Calculated properties

Sr3PtN2S2 (space group Cm) was studied in DFT (r2SCAN), where its unit cell volume (160 atoms) equals 4120 Å³ and its volume per atom equals 25.75 Å³.
Within DFT (r2SCAN), NbMn$_6$Ge$_6$ (space group P6/mmm, #191) is found to have a unit cell volume (Z = 1) of 180.8 Å³.
Within DFT (r2SCAN), FePtGa (space group P63/mmc) is found to have a unit cell volume of 85.56 Å³ and a number of formula units Z of 2.
Within DFT (r2SCAN), K$_6$MnS$_4$ (space group P6$_3$mc, #186) is found to have a unit cell volume (Z = 2) of 645.7 Å³ and a volume per atom of 29.35 Å³.
Lu4O5F2 (space group R-3m) was studied in hybrid DFT (HSE06), where its unit cell volume (hexagonal axes, Z = 3) equals 416.8 Å³.
Within r2SCAN+D3(BJ), SnPtS$_2$Se$_2$ (space group P-3m1, #164) is found to have a unit cell volume of 134.9 Å³ and a number of formula units Z of 1.
LaCoNi$_4$ (space group Cmmm, #65) was studied in DFT (r2SCAN), where its unit cell volume (Z = 2) equals 170.6 Å³.
Li$_2$AgF$_3$ (space group Immm, #71) was studied in vdW-DF3-opt1, where its unit cell volume equals 128.6 Å³, its number of atoms in the cell equals 12 and its volume per atom equals 10.72 Å³.
Sc$_2$Pb (space group P6$_3$/mmc, #194) was studied in vdW-DF, where its unit cell volume equals 148.1 Å³ and its number of atoms in the cell equals 6.
Within DFT (PBE), PtCuGa (space group F-43m, #216) is found to have a unit cell volume of 194.8 Å³ and a number of atoms in the cell of 12.
Within MACE-MPA-0 (machine-learned potential), Ga$_5$Al$_2$SbAs$_6$ (space group R3m, #160) is found to have a unit cell volume (hexagonal axes) of 1027 Å³, a number of formula units Z of 3 and a volume per atom of 24.46 Å³.
Mg$_6$ZnS$_7$ (space group I-4m2, #119) was studied in DFT (LDA), where its unit cell volume (Z = 2) equals 600.6 Å³.
Within DFT (PBE), MgCuPI (space group P4/mmm) is found to have a unit cell volume (Z = 1) of 84.11 Å³ and a volume per atom of 21.03 Å³.
Within DFT (PBEsol), wurtzite SiGe is found to have a unit cell volume of 85.70 Å³ and a number of atoms in the cell of 4.
Sr$_2$HgBi$_2$ (space group Cmc2$_1$, #36) was studied in r2SCAN+rVV10, where its unit cell volume equals 691.2 Å³ and its number of atoms in the cell equals 20.
Within DFT (r2SCAN), CePd2Sn2 (space group P2_1/m, #11) is found to have a unit cell volume of 224.9 Å³ and a number of atoms in the cell of 10.
Within r2SCAN+U, Cs$_2$CrI$_4$Br (space group I4mm, #107) is found to have a unit cell volume of 747.7 Å³, a number of formula units Z of 2 and a volume per atom of 46.73 Å³.
Ni$_2$Co$_2$SeS$_7$ (space group Pm, #6) was studied in DFT (r2SCAN), where its unit cell volume (12 atoms) equals 185.2 Å³ and its volume per atom equals 15.43 Å³.
Within DFT (PBE), Ba$_4$NiZn (space group F-43m, #216) is found to have a unit cell volume (Z = 16) of 3680 Å³.
FeSnAs (space group Fmmm, #69) was studied in r2SCAN+rVV10, where its unit cell volume (Z = 8) equals 422.6 Å³.
Within DFT (r2SCAN), NbMo (space group Cmmm, #65) is found to have a unit cell volume (12 atoms) of 200.8 Å³.
Within r2SCAN+U, SrMo$_3$O$_6$(PO$_4$)$_2$ (space group P2$_1$/m, #11) is found to have a unit cell volume of 530.0 Å³, a number of atoms in the cell of 40 and a volume per atom of 13.25 Å³.
SrVO3 (space group P4/mbm) was studied in r2SCAN+U, where its unit cell volume equals 115.0 Å³ and its number of formula units Z equals 2.
Zr$_3$SeS$_4$ (space group R-3m, #166) was studied in DFT (r2SCAN), where its unit cell volume (hexagonal axes, Z = 24) equals 4249 Å³.
Within DFT (r2SCAN), NbMn$_2$P$_{12}$ (space group C2/c, #15) is found to have a unit cell volume of 897.0 Å³ and a number of atoms in the cell of 60.
TiMnTe$_4$ (space group P-3m1, #164) was studied in rVV10, where its unit cell volume equals 163.7 Å³ and its number of formula units Z equals 1.
Within DFT (r2SCAN), ThSiC2 (space group I-42d) is found to have a unit cell volume (16 atoms) of 224.2 Å³.
YScNi$_4$Ga$_2$ (space group P-6m2, #187) was studied in r2SCAN+rVV10, where its unit cell volume equals 120.6 Å³ and its number of formula units Z equals 1.
ZrSiGe$_2$ (space group P3m1, #156) was studied in MACE-MPA-0 (machine-learned potential), where its unit cell volume (Z = 3) equals 290.6 Å³.
Within SevenNet-0 (machine-learned potential), β-Ga$_2$Se$_3$ is found to have a unit cell volume (20 atoms) of 520.4 Å³.
Within HSE12s, Zr$_2$Zn$_3$Al (space group Pmm2, #25) is found to have a unit cell volume of 105.3 Å³ and a number of formula units Z of 1.
VO(PO4) (space group Cmcm) was studied in r2SCANh, where its unit cell volume (Z = 4) equals 356.2 Å³.